DFT results

At the DFT-r2SCAN level, ZrCoSb (P-62m) shows a magnetic moment per atom of 0.00 μ_B/atom. According to DFT-r2SCAN, orthorhombic AgNbO2(O2) (Pba2, orthorhombic) has a magnetic moment per atom of 0.00 μ_B/atom. At the r2SCAN+U level, monoclinic CsRb2PuF6 (P2_1/c, monoclinic) shows a magnetic moment per atom of 0.50 μ_B/atom. According to DFT-r2SCAN, tetragonal Mn2Fe2IrPtAl2 (P-4m2, tetragonal) has a magnetic moment per atom of 0.01 μ_B/atom. According to MS1, PrMn2SiGe (Cmcm) (remark: doubtful) has a magnetic moment per atom of 1.22 μ_B/atom. According to DFT-PBEsol, the (001) surface of Y6CoBr10 (P-1) (8.4 Å film) has a magnetic moment per atom of 0.05 μ_B/atom. At the r2SCAN+rVV10 level, monoclinic Sr3Al2O6 (tristrontium aluminate) (P2_1, monoclinic) shows a magnetic moment per atom of 0.00 μ_B/atom. At the r2SCAN+rVV10 level, rock-salt lanthanum monotelluride shows a magnetic moment per atom of 0.00 μ_B/atom. According to DFT-PBEsol, tetragonal Mn3Co4Pt (P-4m2, tetragonal) ([100], [001] shear strain component = +1.5%) (remark: doubtful: a reported test of magnetic order or of stability may not show what is said of it) has a magnetic moment per atom of 0.26 μ_B/atom. At the r2SCAN+D4 level, CdMoTeO6 (P-421m) shows a magnetic moment per atom of 0.00 μ_B/atom. At the DFT-r2SCAN level, Sc3ReO (C2/m) shows a magnetic moment per atom of 0.00 μ_B/atom. According to HSEsol, monoclinic ordered SnMnS1.5Te0.5 (Pm, monoclinic) has a magnetic moment per atom of 0.00 μ_B/atom. According to DFT-r2SCAN, tetragonal Pb2CdS2F2 (P4_2/nmc, tetragonal) has a magnetic moment per atom of 0.00 μ_B/atom. At the DFT-r2SCAN level, cubic PuIn3 (Pm-3m, cubic) (remark: not the ground state) shows a magnetic moment per atom of 1.39 μ_B/atom. At the DFT-r2SCAN level, tetragonal Fe3Al (triiron aluminide) (I4/mmm, tetragonal) (under biaxial strain of -3% in the (001) plane, other dimensions fixed) shows a magnetic moment per atom of 1.62 μ_B/atom. When unstrained Fe3Al (Fm-3m) is measured, the saturation moment per atom is 1.3 μB. At the DFT-r2SCAN level, tetragonal Ho2Pt5Si2 (P4/mmm, tetragonal) (remark: 4f moments left out) shows a magnetic moment per atom of 0.00 μ_B/atom.